Simulation summary

Task: estimate the r2SCAN result for Y3Mg3Pt2Al (space group P-62m).
Answer: energy above hull 68 meV/atom, cohesive energy 4.34 eV/atom, states at Fermi level 0.74 per eV per atom, unenhanced Sommerfeld coefficient 15.57 mJ/(mol K²), density 6.35 g/cm³ and formation energy with spin-orbit coupling -0.723 eV/atom

Q: What does r2SCAN give for Ca2AlO4 (space group I4/mmm)?
A: The energy above hull is 86 meV/atom, the cohesive energy is 5.70 eV/atom, the states at Fermi level is 0.40 per eV per atom, the unenhanced Sommerfeld coefficient is 6.58 mJ/(mol K²) and the density is 3.54 g/cm³.

Q: What does r2SCAN give for BaNiIr2 (space group R-3m)?
A: The energy above hull is 102 meV/atom, the cohesive energy is 5.40 eV/atom, the states at Fermi level is 0.59 per eV per atom, the unenhanced Sommerfeld coefficient is 5.56 mJ/(mol K²), the density is 10.5 g/cm³ and the formation energy with spin-orbit coupling is -0.175 eV/atom.

Task: estimate the r2SCAN result for Ti6GaC (space group R-3).
Answer: energy above hull 94 meV/atom, cohesive energy 5.20 eV/atom, states at Fermi level 0.65 per eV per atom, unenhanced Sommerfeld coefficient 12.24 mJ/(mol K²) and density 4.93 g/cm³

Q: What does r2SCAN give for URh2Zn20 (space group Fd-3m)?
A: The energy above hull is 12 meV/atom, the cohesive energy is 2.20 eV/atom, the states at Fermi level is 0.30 per eV per atom, the unenhanced Sommerfeld coefficient is 16.6 mJ/(mol K²), the density is 8.34 g/cm³ and the formation energy with spin-orbit coupling is -0.212 eV/atom.

Q: What does r2SCAN give for Ag3Au6Ge (space group P2_1/m)?
A: The energy above hull is 58 meV/atom, the cohesive energy is 3.30 eV/atom, the states at Fermi level is 0.30 per eV per atom, the unenhanced Sommerfeld coefficient is 7.0 mJ/(mol K²), the density is 14.97 g/cm³ and the formation energy with spin-orbit coupling is 0.002 eV/atom.

Q: What does r2SCAN give for Zr3NbFe4 (space group P4/mmm)?
A: The energy above hull is 142 meV/atom, the cohesive energy is 5.28 eV/atom, the states at Fermi level is 0.55 per eV per atom, the unenhanced Sommerfeld coefficient is 10.40 mJ/(mol K²) and the density is 7.78 g/cm³.

Q: What does r2SCAN give for Ir2MnGa (space group P4/mmm)?
A: The energy above hull is 22 meV/atom, the cohesive energy is 5.56 eV/atom, the states at Fermi level is 0.38 per eV per atom, the unenhanced Sommerfeld coefficient is 3.60 mJ/(mol K²), the density is 15.24 g/cm³ and the formation energy with spin-orbit coupling is -0.459 eV/atom.

Task: estimate the r2SCAN result for La2Mg12Pt7 (space group P-6).
Answer: energy above hull 5 meV/atom, cohesive energy 4.06 eV/atom, states at Fermi level 0.39 per eV per atom, unenhanced Sommerfeld coefficient 19.3 mJ/(mol K²), density 7.73 g/cm³ and formation energy with spin-orbit coupling -0.783 eV/atom

Task: estimate the r2SCAN+rVV10 result for NbVSe4 (space group P2/m).
Answer: energy above hull 34 meV/atom, cohesive energy 4.66 eV/atom, states at Fermi level 0.25 per eV per atom, unenhanced Sommerfeld coefficient 3.60 mJ/(mol K²) and density 5.77 g/cm³

Q: What does r2SCAN give for CaAu4ZnAl2 (space group R-3m)?
A: The energy above hull is 93 meV/atom, the cohesive energy is 3.53 eV/atom, the states at Fermi level is 0.30 per eV per atom, the unenhanced Sommerfeld coefficient is 5.68 mJ/(mol K²), the density is 10.51 g/cm³ and the formation energy with spin-orbit coupling is -0.488 eV/atom.

Task: estimate the r2SCAN result for SrCr2P2 (space group I4/mmm).
Answer: energy above hull 0.0 meV/atom, cohesive energy 3.92 eV/atom, states at Fermi level 0.45 per eV per atom, unenhanced Sommerfeld coefficient 5.35 mJ/(mol K²) and density 4.46 g/cm³

Task: estimate the r2SCAN result for HfFeGa5 (space group P4/mmm).
Answer: energy above hull 13 meV/atom, cohesive energy 3.88 eV/atom, states at Fermi level 0.36 per eV per atom, unenhanced Sommerfeld coefficient 5.95 mJ/(mol K²), density 8.66 g/cm³ and formation energy with spin-orbit coupling -0.271 eV/atom

Task: estimate the r2SCAN result for MgRu2B2 (space group P4/mbm).
Answer: energy above hull 94 meV/atom, cohesive energy 5.61 eV/atom, states at Fermi level 0.39 per eV per atom, unenhanced Sommerfeld coefficient 4.60 mJ/(mol K²) and density 7.79 g/cm³

Task: estimate the r2SCAN result for ScCuZn (space group Amm2).
Answer: energy above hull 12 meV/atom, cohesive energy 3.46 eV/atom, states at Fermi level 0.61 per eV per atom, unenhanced Sommerfeld coefficient 4.32 mJ/(mol K²) and density 6.19 g/cm³

Q: What does r2SCAN give for Sc4Ir2Ga (space group R-3m)?
A: The energy above hull is 21 meV/atom, the cohesive energy is 5.62 eV/atom, the states at Fermi level is 0.50 per eV per atom, the unenhanced Sommerfeld coefficient is 8.19 mJ/(mol K²), the density is 7.88 g/cm³ and the formation energy with spin-orbit coupling is -0.867 eV/atom.

Q: What does r2SCAN give for Co2NiPtN (space group P4/mmm)?
A: The energy above hull is 75 meV/atom, the cohesive energy is 4.94 eV/atom, the states at Fermi level is 0.83 per eV per atom, the unenhanced Sommerfeld coefficient is 9.75 mJ/(mol K²), the density is 11.73 g/cm³ and the formation energy with spin-orbit coupling is -0.010 eV/atom.

Q: What does r2SCAN+rVV10 give for YCu2Te3 (space group C2/m)?
A: The energy above hull is 59 meV/atom, the cohesive energy is 4.04 eV/atom, the states at Fermi level is 0.42 per eV per atom, the unenhanced Sommerfeld coefficient is 6.00 mJ/(mol K²), the density is 6.18 g/cm³ and the formation energy with spin-orbit coupling is -0.686 eV/atom.

Task: estimate the r2SCAN result for PaPt2Al (space group P6_3/mmc).
Answer: energy above hull 0.0 meV/atom, cohesive energy 6.45 eV/atom, states at Fermi level 0.67 per eV per atom, unenhanced Sommerfeld coefficient 6.32 mJ/(mol K²), density 14.23 g/cm³ and formation energy with spin-orbit coupling -1.139 eV/atom

Q: What does r2SCAN give for MgNiIr2 (space group Cm)?
A: The energy above hull is 110 meV/atom, the cohesive energy is 5.29 eV/atom, the states at Fermi level is 0.60 per eV per atom, the unenhanced Sommerfeld coefficient is 5.60 mJ/(mol K²), the density is 14.11 g/cm³ and the formation energy with spin-orbit coupling is -0.143 eV/atom.

Task: estimate the r2SCAN result for LaNiB4 (space group I4/mmm).
Answer: energy above hull 28 meV/atom, cohesive energy 6.12 eV/atom, states at Fermi level 0.39 per eV per atom, unenhanced Sommerfeld coefficient 5.52 mJ/(mol K²) and density 6.10 g/cm³

Q: What does r2SCAN give for Ni2GeSe3 (space group Imm2)?
A: The energy above hull is 137 meV/atom, the cohesive energy is 3.67 eV/atom, the states at Fermi level is 0.59 per eV per atom, the unenhanced Sommerfeld coefficient is 8.28 mJ/(mol K²) and the density is 5.80 g/cm³.

Task: estimate the r2SCAN result for CuAg14Zn (space group Amm2).
Answer: energy above hull 37 meV/atom, cohesive energy 2.82 eV/atom, states at Fermi level 0.29 per eV per atom, unenhanced Sommerfeld coefficient 10.9 mJ/(mol K²) and density 10.15 g/cm³

Task: estimate the r2SCAN result for RuGe2 (space group C2/m).
Answer: energy above hull 46 meV/atom, cohesive energy 4.91 eV/atom, states at Fermi level 0.16 per eV per atom, unenhanced Sommerfeld coefficient 1.14 mJ/(mol K²) and density 8.76 g/cm³

Q: What does r2SCAN give for ZnHf6N3 (space group P2_1/m)?
A: The energy above hull is 93 meV/atom, the cohesive energy is 6.60 eV/atom, the states at Fermi level is 0.44 per eV per atom, the unenhanced Sommerfeld coefficient is 10.4 mJ/(mol K²), the density is 12.84 g/cm³ and the formation energy with spin-orbit coupling is -1.202 eV/atom.

Task: estimate the r2SCAN result for SrCa2Zn (space group Pnma).
Answer: energy above hull 23 meV/atom, cohesive energy 1.97 eV/atom, states at Fermi level 0.82 per eV per atom, unenhanced Sommerfeld coefficient 7.76 mJ/(mol K²) and density 2.60 g/cm³

Q: What does r2SCAN give for LaY2C6 (space group C2/m)?
A: The energy above hull is 46 meV/atom, the cohesive energy is 6.77 eV/atom, the states at Fermi level is 0.28 per eV per atom, the unenhanced Sommerfeld coefficient is 5.85 mJ/(mol K²) and the density is 4.80 g/cm³.

Q: What does r2SCAN give for Hf4AuGeN2 (space group P-6m2)?
A: The energy above hull is 116 meV/atom, the cohesive energy is 6.48 eV/atom, the states at Fermi level is 0.33 per eV per atom, the unenhanced Sommerfeld coefficient is 6.24 mJ/(mol K²), the density is 13.55 g/cm³ and the formation energy with spin-orbit coupling is -1.199 eV/atom.

Task: estimate the r2SCAN result for Y3AgZn (space group Cmcm).
Answer: energy above hull 26 meV/atom, cohesive energy 3.61 eV/atom, states at Fermi level 0.74 per eV per atom, unenhanced Sommerfeld coefficient 8.65 mJ/(mol K²) and density 5.75 g/cm³

Q: What does r2SCAN give for YAg3Ga (space group Pmmn)?
A: The energy above hull is 99 meV/atom, the cohesive energy is 3.36 eV/atom, the states at Fermi level is 0.37 per eV per atom, the unenhanced Sommerfeld coefficient is 4.40 mJ/(mol K²) and the density is 8.17 g/cm³.

Q: What does r2SCAN give for YZr2Pd9 (space group P4/mmm)?
A: The energy above hull is 0.0 meV/atom, the cohesive energy is 5.24 eV/atom, the states at Fermi level is 0.11 per eV per atom, the unenhanced Sommerfeld coefficient is 3.1 mJ/(mol K²) and the density is 10.41 g/cm³.

Task: estimate the r2SCAN result for HfPd5Al (space group P4/mmm).
Answer: energy above hull 43 meV/atom, cohesive energy 5.17 eV/atom, states at Fermi level 0.17 per eV per atom, unenhanced Sommerfeld coefficient 2.87 mJ/(mol K²), density 11.01 g/cm³ and formation energy with spin-orbit coupling -0.813 eV/atom